Simulation summary

DFT-HSE06 gives TlAgReCl6 (P-31c) a computed Eg (direct) of 2.67 eV.

DFT-HSE06 gives cristobalite-type GeO2 (#92) (+2.4% biaxial strain in the (100) plane, other dimensions held) a CBM effective mass of 0.46 m0.

DFT-HSE06 predicts that hydrogen incorporated on the oxygen site (HO) in non-crystalline O0.6667Hf0.1667Si0.1667 (remark: this method missed its lab check; a learned potential made the glass; only 2 of 6 sites gave a value) has a σ[ε_vert(+1→0) − E_VBM] over sites of 0.07 eV.

DFT-r2SCAN predicts that K3NpO4(O2) (P21/c) has a K a-axis RMS displacement at 298 K of 0.146 angstrom, a u_rms(K) along b at 298 K of 0.148 angstrom, an rms displacement of K along c at 298 K of 0.135 angstrom, a Np a-axis RMS displacement at 298 K of 0.096 angstrom, a u_rms(Np) along b at 298 K of 0.091 angstrom and an rms displacement of Np along c at 298 K of 0.089 angstrom.

MACE-MPA-0 (machine-learned potential) predicts that rhombohedral ZnGeO3 (#167) has an average volume per atom of 12 Å³ per atom.

r²SCAN+rVV10 predicts that hexagonal LaHAt2 (#194) has a computed monolayer energy gap of 3.19 eV and a computed monolayer bandgap with SOC of 2.42 eV.

HSE06+D3(BJ) gives monoclinic C5H5BO4 (#14) (+2.4% biaxial strain in the (001) plane, other dimensions held) a computed Eg of 3.8 eV.

r²SCAN+rVV10 gives monoclinic YAuS2 (#15) a hole mass along the b-axis of 0.41 m0, an effective hole mass along a direction tilted 18° from the normal to the b–c plane of 0.54 m0 and a mh* (18° from c) of 0.98 m0.

DFT-PBEsol predicts that rhombohedral HfSi5C6 (#146) has a lowest q = 0 optical phonon frequency ν_opt (minus sign if imaginary) of 120.8 1/cm, a mean electronic dielectric constant ε∞ of 8.751, a directionally averaged long-wavelength refractive index of 2.958 and a signed birefringence (nε − nω) of 0.094.

r²SCAN+rVV10 predicts that trigonal HgWI6 (#147) has a computed Eg of 1.4 eV.

a learned potential predicts that non-crystalline SiMgYOxNy (Si:Mg:Y = 81:14:5, O:N = 61:39) has a density ρ of 2.843 g/cm³, a number density of 80.409 atoms/nm³ and a mean cation coordination number of 4.215.

PBE+U predicts that MnWO4 (P2/c) has a low-frequency dielectric constant of 17. In the lab, it shows a static permittivity of 14.8 (wolframite, ceramic, microwave frequency).

r²SCAN+rVV10 gives Pm-3n Nb3Pt(100) on P41212 TeO2(100) (remark: this method failed a lab check: work of separation) a work of separation (WoS) of 4.80 J/m^2.

r²SCAN+U predicts that monoclinic Mg3FeSi2O8 (#14) has a magnetic moment per atom of 0.3 μB/atom.

r²SCAN+rVV10 gives hexagonal Na3Sr3SbAs2 (#189) a principal EFG component Vzz at the As site of -0.182 ×10²¹ V/m², a η of the EFG at As of 0.00, an As quadrupolar coupling constant CQ (absolute value) of 1.37 MHz and a highest As NQR frequency of 0.686 MHz.

r²SCAN+rVV10 predicts that Hg3Sb2At2 (P-1) has an avg. Bader charge (Hg) of 0.05 e, an avg. Bader charge (Sb) of 0.20 e and an avg. Bader charge (At) of -0.27 e.